tetragonal CaScSb (P4/nmm)
functional: r2SCAN+rVV10
relative change in magnetic moment per unit volumetric strain, (dM/M)/(dV/V): 1.57
bulk modulus: 52.9 GPa